Calculated properties

| formula | space group | system | method | remark | heat of formation [eV/atom] |
|---|---|---|---|---|---|
| CsRbNiO₃ | Ama2, orthorhombic | - | r2SCAN | - | -1.2 |
| Tl₈B₂Se₆BrCl | P1, triclinic | - | r2SCAN | - | -0.5 |
| Ba₄BiSb | I4mm, tetragonal | superlattice period 1 + 1 | PBEsol | - | -0.9 |
| Ti₃PtN | P4/mbm, tetragonal | - | r2SCAN+rVV10 | - | -1.4 |
| W2SnReS8 | P3m1 | - | LDA | doubtful: it includes the strain energy of another functional's geometry | -0.6 |
| Fe₄PtNi₃ | C2/m, monoclinic | - | vdW-DF-C09 | doubtful: it includes the strain energy of another functional's geometry | -0.1 |
| CaPd₆Al | P4/mmm, tetragonal | - | r2SCAN | - | -0.5 |
| NbZrN2 | P4/nmm | - | PBEsol | - | -1.5 |
| Li₅Cu₃S₄ | P3m1, trigonal | - | r2SCANh | - | -1.0 |
| ThIrSi₃ | I4mm, tetragonal | - | r2SCAN | - | -0.9 |
| Pb₂Ni₂F₁₅ | P1, triclinic | - | r2SCAN | - | -1.8 |
| Na₂CuFe₃O₈ | P2, monoclinic | - | r2SCAN | - | -1.4 |